Computed values

compound & space group & theory & remark & result \\
\hline
Br2 H1 Tl1 & I4/mcm & MACE-MPA-0 (machine-learned potential) & - & conventional cell volume 487.5 Å³; number of formula units Z 4; volume per atom 30.47 Å³ \\
O1 Zn1 & P3m1 & PET-MAD-S 1.6 (machine-learned potential) & - & conventional cell volume 118.0 Å³; number of formula units Z 5; volume per atom 11.80 Å³ \\
α-Ta$_2$C & - & vdW-DF3-opt2 & - & conventional cell volume 41.28 Å³; number of atoms in the cell 3 \\
MnRu6Si5 & Cmmm & DFT-r2SCAN & - & conventional cell volume (24 atoms) 299.8 Å³; volume per atom 12.49 Å³ \\
RhB & P63/mmc & DFT-r2SCAN & - & conventional cell volume (4 atoms) 40.48 Å³ \\
α-NaFeO2-type LiInSe2 & R-3m & DFT-r2SCAN & - & conventional cell volume (hexagonal axes, 12 atoms) 260.1 Å³ \\
Al1 Ge2 Li1 Sr2 & P$\bar{6}$m2 & DFT-r2SCAN & - & conventional cell volume 152.7 Å³; number of atoms in the cell 6 \\
Al3 Cu1 & I4/mmm & DFT-r2SCAN & - & conventional cell volume 117.8 Å³; number of formula units Z 2 \\
K1 Li1 Te2 Zn1 & I$\bar{4}$m2 & DFT-PBEsol & - & conventional cell volume 276.0 Å³; number of formula units Z 2; volume per atom 27.60 Å³ \\
Ag4 Co3 Cu5 & P3m1 & HSE12s & - & conventional cell volume (12 atoms) 175.8 Å³ \\
Mo1 N4 Si2 V1 & P3m1 & TM & - & conventional cell volume (8 atoms) 81.45 Å³ \\
Ag1 F6 Si1 & P$\bar{1}$ & DFT (LDA) & doubtful: it relaxed to a cell whose proportions differ from the given one's by over 8% & conventional cell volume 86.21 Å³; number of atoms in the cell 8 \\
SiNCl & Pca21 & r2SCAN+rVV10 & - & conventional cell volume (12 atoms) 208.0 Å³ \\
Gd1 Ru1 Sn4 & I4/mcm & PBE+U & - & conventional cell volume (Z = 4) 591.4 Å³ \\
Cd1 Mg1 Te3 Zn1 & P3m1 & DFT-PBEsol & - & conventional cell volume 191.0 Å³; number of atoms in the cell 6 \\
Ta1 Zn2 & I4/mmm & r2SCAN+SOC & - & conventional cell volume 90.22 Å³; number of atoms in the cell 6 \\